DFT results

We ran BEEF-vdW on BaCd (Pmma) and found that its atomic volume is 39.5 Å³/atom.